r²SCAN run on Cs3PbPu2O9 (Cm) finished: conventional cell volume (Z = 2) = 561.3 Å³, volume per atom = 18.71 Å³
MACE-MPA-0 (machine-learned potential) run on PdNi4 (R-3m) finished: conventional cell volume (hexagonal axes, Z = 3) = 179.7 Å³, volume per atom = 11.98 Å³
HSEsol run on Tl3InCl6 (P-1) finished: conventional cell volume = 290.0 Å³, number of formula units Z = 1, volume per atom = 29.00 Å³
PBEsol run on NiZnGa2 (P-3m1) finished: conventional cell volume (Z = 1) = 62.29 Å³
PBE run on Ta2N (P-3m1) finished: conventional cell volume (Z = 1) = 40.74 Å³, volume per atom = 13.58 Å³
PET-OMat-S+D3(BJ) (machine-learned potential) run on CuZnAlSe3 (Cm) finished: conventional cell volume (Z = 2) = 261.5 Å³
MACE-MPA-0 (machine-learned potential) run on CsMnBiCl6 (P312) finished: conventional cell volume (9 atoms) = 333.3 Å³
PET-OMat-S (machine-learned potential) run on TiAl2 (Fm-3m) finished: conventional cell volume = 238.9 Å³, number of atoms in the cell = 12
vdW-DF2 run on Rh3Pt6ZnCd2 (C2/m) finished: conventional cell volume = 413.7 Å³, number of formula units Z = 2
r²SCAN+rVV10 run on Na2InAlSn4 (Cc) finished: conventional cell volume = 912.0 Å³, number of formula units Z = 4
r²SCAN run on MgAg2Sc (Fm-3m) finished: conventional cell volume = 302.4 Å³, number of formula units Z = 4
r²SCAN run on MgMo3S4 (P-1) finished: conventional cell volume = 283.7 Å³, number of formula units Z = 2
PBE run on B2O3 (C2) finished: conventional cell volume = 1144 Å³, number of formula units Z = 8
PBE+D4 run on β-Na3SbS4 finished: conventional cell volume = 367.1 Å³, number of formula units Z = 2, volume per atom = 22.95 Å³
r²SCAN+D4 run on Sr2ThAg2S5 (C2/m) finished: conventional cell volume = 480.7 Å³, number of formula units Z = 2
HSE06+D3 run on Bi2Hg5Si4F36 (P-3) finished: conventional cell volume = 632.1 Å³, number of atoms in the cell = 47
r²SCAN+D3(BJ) run on Y2Sc2InN5 (R3m) finished: conventional cell volume (hexagonal axes, Z = 3) = 383.3 Å³, volume per atom = 12.78 Å³
r²SCAN run on K2MgWO2(PO4)2 (P41212) finished: conventional cell volume (64 atoms) = 909.4 Å³
PET-OMat-S (machine-learned potential) run on B2 HfRu (Pm-3m) finished: conventional cell volume = 34.09 Å³, number of atoms in the cell = 2
PBE run on Tm2NiIn8 (P4/mmm) finished: conventional cell volume = 256.4 Å³, number of atoms in the cell = 11
r²SCAN+rVV10 run on ZnP (Pbca) finished: conventional cell volume (Z = 8) = 271.5 Å³
PET-MAD-S 1.6 (machine-learned potential) run on KSr2AsCl2 (P-6m2) finished: conventional cell volume (6 atoms) = 190.2 Å³
r²SCAN run on RbBF4 (R3m) finished: conventional cell volume (hexagonal axes) = 280.4 Å³, number of atoms in the cell = 18
PBEsol run on Mg5BeNiO8 (Immm) finished: conventional cell volume = 275.7 Å³, number of atoms in the cell = 30, volume per atom = 9.189 Å³
r²SCAN+U run on Mg4NbV3F16 (Immm) finished: conventional cell volume (48 atoms) = 575.0 Å³
PBE run on Er4NiGa12 (Im-3m) finished: conventional cell volume (Z = 2) = 625.3 Å³, volume per atom = 18.39 Å³
PET-OMat-S (machine-learned potential) run on Co2CuAl4 (I4/mmm) finished: conventional cell volume = 190.7 Å³, number of formula units Z = 2, volume per atom = 13.62 Å³
PBEsol run on Ba2CuTeO6 (I4/mmm) finished: conventional cell volume = 266.0 Å³, number of atoms in the cell = 20
TM run on BeSiSb2 (Aem2) finished: conventional cell volume = 768.9 Å³, number of atoms in the cell = 32, volume per atom = 24.03 Å³
GFN1-xTB (tight binding) run on Ge3Sn (P-6m2) finished: conventional cell volume = 210.7 Å³, number of formula units Z = 2
PBE+U run on Gd2GaSbO7 (Imma) finished: conventional cell volume = 561.4 Å³, number of atoms in the cell = 44
LDA run on MnZnTe2 (Cm) finished: conventional cell volume (8 atoms) = 224.1 Å³, volume per atom = 28.02 Å³